Computed values

Within optB88-vdW, β-quartz germanium oxide is found to have a volume of the unit cell (9 atoms) of 149.6 Å³ and a volume per atom of 16.63 Å³.

Within DFT-HSE06, A15 V₃Sn is found to have a unit cell volume of 131.8 Å³, a number of atoms in the cell of 8 and a volume per atom of 16.48 Å³.

cubic Al₄PAs₃ in P4̄3m was studied in DFT-PBEsol, where its volume of the unit cell equals 178.0 Å³ and its number of atoms in the cell equals 8.

tetragonal Si₃C₂Ge in I4̄m2 was studied in PET-OMAD-S (machine-learned potential), where its volume of the conventional unit cell equals 158.3 Å³ and its number of formula units Z equals 2.

tetragonal HfVTa₂Ge₂ in I4mm was studied in DFT-HSE06, where its cell volume V equals 206.7 Å³, its number of atoms in the cell equals 12 and its volume per atom equals 17.23 Å³.

tetragonal ScPtIn₂ in I4/mmm was studied in DFT-r2SCAN, where its unit cell volume (Z = 4) equals 325.6 Å³.

Within r²SCAN+U, tetragonal Rb₃CrF₇ in P4/mbm is found to have a volume of the unit cell (Z = 2) of 378.6 Å³.

tetragonal Sc₃As₂S in I4/mmm was studied in DFT-r2SCAN, where its volume of the unit cell equals 235.6 Å³ and its number of formula units Z equals 2.

Within DFT-PBEsol, monoclinic Ga₄AlP₃Sb₂ in Cm is found to have a unit-cell volume of 464.0 Å³ and a number of formula units Z of 2.

CsNiClF2 in Ama2 was studied in r²SCAN+U+rVV10, where its cell volume V (Z = 4) equals 420.6 Å³ and its volume per atom equals 21.03 Å³.

Within DFT-HSE06, orthorhombic Sn₂PbZnSeTe₃ in Amm2 is found to have a conventional cell volume of 502.8 Å³ and a number of atoms in the cell of 16.

hexagonal YNi₃Ag₂ in P6/mmm was studied in DFT-r2SCAN, where its cell volume V (6 atoms) equals 94.90 Å³ and its volume per atom equals 15.82 Å³.

tetragonal Zn₂AuBO₄ in I4̄2m was studied in DFT-HSE06, where its unit-cell volume equals 169.9 Å³ and its number of atoms in the cell equals 16.

Y3RhPd2Ga3 in P-62m was studied in DFT-r2SCAN, where its unit-cell volume (Z = 1) equals 174.7 Å³.

Within PET-OMAD-S (machine-learned potential), orthorhombic TaTi₃Si₂Ge₂ in Pmmm is found to have a volume of the conventional unit cell (8 atoms) of 121.7 Å³ and a volume per atom of 15.21 Å³.

trigonal Ga₂AlP₂As in P3̄m1 was studied in DFT-r2SCAN, where its unit cell volume equals 103.7 Å³ and its number of formula units Z equals 1.